Within r²SCANh, HfO6Ti2 [C2/m, monoclinic] is found to have a cell volume of 212.2 Å³ and a number of formula units Z of 2.